{"compound": "Fe2Ni9Si", "space_group": "P4/mmm", "method": "DFT-PBEsol", "unit cell volume [Å³]": 126.5, "number of atoms in the cell": 12}